Calculated properties

monoclinic Ca2AlRhO6 (calcium aluminum rhodium oxide) (C2/m)
functional: r²SCAN
calculated E_g: 0.0 eV